DFT results

When Y2CuGa8 (P4/mmm) is calculated with DFT-r2SCAN, the unit cell volume (11 atoms) is 201.7 Å³.
When Hf2InN (R3m) is calculated with r²SCAN+rVV10, the unit-cell volume (hexagonal axes) is 198.7 Å³, the number of formula units Z is 3 and the volume per atom is 16.56 Å³.
We ran PET-OMat-S (machine-learned potential) on HfSi₂Ti (Pmc2₁) and found that its unit-cell volume is 129.1 Å³, its number of formula units Z is 2 and its volume per atom is 16.14 Å³.
When CGe₇Pb₂Si₆ (P3m1) is calculated with DFT-r2SCAN, the unit cell volume (16 atoms) is 352.5 Å³.